Calculated properties

At the DFT-r2SCAN level, Zr6TiSb2 (space group P-62m) shows a unscreened plasma energy of free electrons of 1.53 eV, a least unscreened plasma energy over polarisations of 1.40 eV, a lowest plasmon of 16.71 eV, a plasmonic quality −ε1/ε2 at 633 nm of 0.25, a sunlight absorbed by an opaque piece of 42 % and a daylight through a 10 nm film of 26 %. At the DFT-r2SCAN level, Pt2SnBi (space group Pmmn) shows a unscreened plasma energy of free electrons of 5.38 eV, a least unscreened plasma energy over polarisations of 4.82 eV, a lowest plasmon of 14.31 eV, a plasmonic quality −ε1/ε2 at 633 nm of 0.67, a sunlight absorbed by an opaque piece of 31 % and a daylight through a 10 nm film of 23 %. At the DFT-r2SCAN level, Bi$_{2}$Ir$_{2}$O$_{7}$ pyrochlore shows a unscreened plasma energy of free electrons of 2.72 eV, a sunlight absorbed by an opaque piece of 70 %, a daylight through a 10 nm film of 87 % and a mean interband ε2 from 800 to 2500 nm of 7.6. At the DFT-r2SCAN level, CaIn$_{4}$LaPt$_{2}$ (space group Amm2, no. 38) shows a unscreened plasma energy of free electrons of 3.71 eV, a least unscreened plasma energy over polarisations of 3.52 eV, a lowest plasmon of 12.21 eV, a sunlight absorbed by an opaque piece of 43 %, a daylight through a 10 nm film of 23 % and a width of hyperbolic range of 0.00 eV. According to DFT-r2SCAN, LaPd3PtB (space group P6/mmm) has a unscreened plasma energy of free electrons of 3.74 eV, a least unscreened plasma energy over polarisations of 2.29 eV, a lowest plasmon of 21.42 eV, a sunlight absorbed by an opaque piece of 42 %, a daylight through a 10 nm film of 22 % and a width of hyperbolic range of 0.00 eV. At the DFT-r2SCAN level, Ba4Mg3Ag (space group P4/mmm) shows a unscreened plasma energy of free electrons of 3.74 eV, a least unscreened plasma energy over polarisations of 3.64 eV, a lowest plasmon of 8.50 eV, a sunlight absorbed by an opaque piece of 44 %, a daylight through a 10 nm film of 34 % and a width of hyperbolic range of 0.00 eV. At the DFT-r2SCAN level, CoGaNbRu (space group F$\bar{4}$3m, no. 216) shows a unscreened plasma energy of free electrons of 2.78 eV, a lowest plasmon of 16.04 eV, a sunlight absorbed by an opaque piece of 48 %, a daylight through a 10 nm film of 18 % and a mean interband ε2 from 800 to 2500 nm of 20. According to DFT-r2SCAN, Ni$_{2}$TeTh$_{2}$ (space group C2/m, no. 12) has a unscreened plasma energy of free electrons of 1.35 eV, a least unscreened plasma energy over polarisations of 1.20 eV, a lowest plasmon of 14.41 eV, a sunlight absorbed by an opaque piece of 53 %, a daylight through a 10 nm film of 31 % and a width of hyperbolic range of 0.00 eV. According to DFT-r2SCAN, AgGaMg (space group I4mm, no. 107) has a unscreened plasma energy of free electrons of 7.18 eV, a least unscreened plasma energy over polarisations of 3.31 eV, a lowest plasmon of 11.06 eV, a plasmonic quality −ε1/ε2 at 633 nm of 0.36, a sunlight absorbed by an opaque piece of 26 % and a daylight through a 10 nm film of 16 %. At the DFT-r2SCAN level, CoIr$_{3}$Si$_{4}$Y$_{2}$ (space group P$\bar{4}$m2, no. 115) shows a unscreened plasma energy of free electrons of 3.97 eV, a least unscreened plasma energy over polarisations of 2.35 eV, a lowest plasmon of 19.56 eV, a plasmonic quality −ε1/ε2 at 633 nm of 0.21, a sunlight absorbed by an opaque piece of 42 % and a daylight through a 10 nm film of 30 %. According to DFT-r2SCAN, Ni$_{3}$P$_{4}$PtY$_{2}$ (space group P$\bar{4}$m2, no. 115) has a unscreened plasma energy of free electrons of 3.93 eV, a least unscreened plasma energy over polarisations of 3.20 eV, a lowest plasmon of 18.75 eV, a sunlight absorbed by an opaque piece of 46 %, a daylight through a 10 nm film of 26 % and a width of hyperbolic range of 0.00 eV. At the DFT-r2SCAN level, Au$_{2}$Cu$_{3}$Ga$_{2}$ (space group C2/m, no. 12) shows a unscreened plasma energy of free electrons of 6.83 eV, a least unscreened plasma energy over polarisations of 6.64 eV, a lowest plasmon of 13.25 eV, a plasmonic quality −ε1/ε2 at 633 nm of 0.90, a sunlight absorbed by an opaque piece of 26 % and a daylight through a 10 nm film of 26 %. At the DFT-r2SCAN level, Co$_{3}$Ga$_{2}$V$_{2}$ (space group R$\bar{3}$m, no. 166) shows a unscreened plasma energy of free electrons of 3.09 eV, a least unscreened plasma energy over polarisations of 2.85 eV, a lowest plasmon of 15.65 eV, a sunlight absorbed by an opaque piece of 45 %, a daylight through a 10 nm film of 12 % and a width of hyperbolic range of 0.00 eV. At the DFT-r2SCAN level, Al$_{2}$MnV (space group F$\bar{4}$3m, no. 216) shows a unscreened plasma energy of free electrons of 2.59 eV, a lowest plasmon of 18.26 eV, a plasmonic quality −ε1/ε2 at 633 nm of 0.02, a sunlight absorbed by an opaque piece of 47 %, a daylight through a 10 nm film of 27 % and a mean interband ε2 from 800 to 2500 nm of 21. According to DFT-r2SCAN, SrAu2Ga5 (space group C2/m) has a unscreened plasma energy of free electrons of 4.97 eV, a least unscreened plasma energy over polarisations of 4.60 eV, a lowest plasmon of 13.06 eV, a plasmonic quality −ε1/ε2 at 633 nm of 0.34, a sunlight absorbed by an opaque piece of 32 % and a daylight through a 10 nm film of 15 %. At the DFT-r2SCAN level, ordered Sr$_{0.25}$Ca$_{0.75}$Pt$_{2}$ (space group R3m, no. 160) shows a unscreened plasma energy of free electrons of 4.57 eV, a plasmonic quality −ε1/ε2 at 633 nm of 0.39, a sunlight absorbed by an opaque piece of 38 %, a daylight through a 10 nm film of 28 %, a width of hyperbolic range of 0.00 eV and a mean interband ε2 from 800 to 2500 nm of 31. According to DFT-r2SCAN, Mg2TaAl5 (space group I4/mmm) has a unscreened plasma energy of free electrons of 4.74 eV, a least unscreened plasma energy over polarisations of 3.54 eV, a lowest plasmon of 15.79 eV, a plasmonic quality −ε1/ε2 at 633 nm of 0.07, a sunlight absorbed by an opaque piece of 37 % and a daylight through a 10 nm film of 13 %. At the DFT-r2SCAN level, Sc2Zn2Ga3 (space group Cmcm) shows a unscreened plasma energy of free electrons of 3.19 eV, a least unscreened plasma energy over polarisations of 2.50 eV, a lowest plasmon of 14.20 eV, a sunlight absorbed by an opaque piece of 44 %, a daylight through a 10 nm film of 19 % and a width of hyperbolic range of 0.00 eV. According to DFT-r2SCAN, NbRh4In3 (space group I4/mmm) has a unscreened plasma energy of free electrons of 2.50 eV, a least unscreened plasma energy over polarisations of 2.28 eV, a lowest plasmon of 13.06 eV, a sunlight absorbed by an opaque piece of 45 %, a daylight through a 10 nm film of 15 % and a width of hyperbolic range of 0.00 eV. According to DFT-r2SCAN, Ca$_{2}$Si$_{3}$Zn$_{6}$ (space group P$\bar{6}$2m, no. 189) has a unscreened plasma energy of free electrons of 3.14 eV, a least unscreened plasma energy over polarisations of 2.27 eV, a lowest plasmon of 13.63 eV, an interband onset of 0.38 eV, a sunlight absorbed by an opaque piece of 51 % and a daylight through a 10 nm film of 18 %. According to DFT-r2SCAN, AgCa$_{2}$Sn$_{2}$ (space group C2/m, no. 12) has a unscreened plasma energy of free electrons of 3.21 eV, a least unscreened plasma energy over polarisations of 2.66 eV, a lowest plasmon of 12.12 eV, a sunlight absorbed by an opaque piece of 52 %, a daylight through a 10 nm film of 24 % and a width of hyperbolic range of 0.12 eV. At the DFT-r2SCAN level, Au$_{2}$Cu$_{2}$Ti (space group C2/m, no. 12) shows a unscreened plasma energy of free electrons of 3.28 eV, a least unscreened plasma energy over polarisations of 2.74 eV, a lowest plasmon of 11.22 eV, a sunlight absorbed by an opaque piece of 44 %, a daylight through a 10 nm film of 21 % and a width of hyperbolic range of 0.00 eV. At the DFT-r2SCAN level, Cu$_{2}$GaZr (space group Fm$\bar{3}$m, no. 225) shows a unscreened plasma energy of free electrons of 5.55 eV, a lowest plasmon of 14.95 eV, an interband onset of 0.65 eV, a sunlight absorbed by an opaque piece of 50 %, a daylight through a 10 nm film of 30 % and a mean interband ε2 from 800 to 2500 nm of 7.0. At the r²SCAN+rVV10 level, BaRh4Sb12 (space group Im-3) shows a unscreened plasma energy of free electrons of 2.02 eV, a lowest plasmon of 14.79 eV, a sunlight absorbed by an opaque piece of 50 %, a daylight through a 10 nm film of 15 % and a mean interband ε2 from 800 to 2500 nm of 13. According to DFT-r2SCAN, Ba$_{2}$Cu$_{3}$Si$_{5}$ (space group Ibam, no. 72) has a unscreened plasma energy of free electrons of 3.31 eV, a least unscreened plasma energy over polarisations of 2.56 eV, a lowest plasmon of 12.75 eV, a sunlight absorbed by an opaque piece of 44 %, a daylight through a 10 nm film of 25 % and a width of hyperbolic range of 0.00 eV. According to DFT-r2SCAN, Ga$_{3}$La$_{2}$Pt$_{4}$Si (space group P$\bar{4}$m2, no. 115) has a unscreened plasma energy of free electrons of 4.06 eV, a least unscreened plasma energy over polarisations of 2.30 eV, a lowest plasmon of 13.18 eV, a plasmonic quality −ε1/ε2 at 633 nm of 0.36, a sunlight absorbed by an opaque piece of 39 % and a daylight through a 10 nm film of 36 %. At the DFT-r2SCAN level, IrPtTiZn (space group F$\bar{4}$3m, no. 216) shows a unscreened plasma energy of free electrons of 4.70 eV, a lowest plasmon of 12.95 eV, a sunlight absorbed by an opaque piece of 46 %, a daylight through a 10 nm film of 26 % and a mean interband ε2 from 800 to 2500 nm of 28. According to DFT-r2SCAN, B$_{24}$LaY$_{3}$ (space group P4/mmm, no. 123) has a unscreened plasma energy of free electrons of 5.58 eV, a least unscreened plasma energy over polarisations of 5.22 eV, a lowest plasmon of 1.88 eV, a width of clear window above plasmon of 0.21 eV, a sunlight absorbed by an opaque piece of 43 % and a daylight through a 10 nm film of 78 %. At the DFT-r2SCAN level, Ir$_{2}$YZr$_{3}$ (space group Pmc2$_{1}$, no. 26) shows a unscreened plasma energy of free electrons of 2.68 eV, a least unscreened plasma energy over polarisations of 2.40 eV, a lowest plasmon of 14.33 eV, a sunlight absorbed by an opaque piece of 49 %, a daylight through a 10 nm film of 26 % and a width of hyperbolic range of 0.00 eV. According to DFT-r2SCAN, ordered Fe$_{2}$CoSn$_{0.5}$Si$_{0.5}$ (space group P$\bar{4}$m2, no. 115) has a unscreened plasma energy of free electrons of 5.52 eV, a least unscreened plasma energy over polarisations of 5.31 eV, a lowest plasmon of 20.05 eV, a plasmonic quality −ε1/ε2 at 633 nm of 0.16, a sunlight absorbed by an opaque piece of 40 % and a daylight through a 10 nm film of 23 %. At the DFT-r2SCAN level, Ba$_{2}$InSi (space group Amm2, no. 38) shows a unscreened plasma energy of free electrons of 1.79 eV, a least unscreened plasma energy over polarisations of 1.03 eV, a lowest plasmon of 10.00 eV, a sunlight absorbed by an opaque piece of 58 %, a daylight through a 10 nm film of 31 % and a width of hyperbolic range of 0.05 eV. According to DFT-r2SCAN, AgAuYZn (space group F$\bar{4}$3m, no. 216) has a unscreened plasma energy of free electrons of 5.69 eV, a lowest plasmon of 11.74 eV, a plasmonic quality −ε1/ε2 at 633 nm of 1.6, a sunlight absorbed by an opaque piece of 30 %, a daylight through a 10 nm film of 51 % and a mean interband ε2 from 800 to 2500 nm of 37.